Calculated properties

| crystal | symmetry | method | cell volume V (hexagonal axes) [Å³] | number of formula units Z | volume per atom [Å³] |
|---|---|---|---|---|---|
| Li3AuS2 | R32 | DFT-HSE06 | 397.9 | 3 | 22.11 |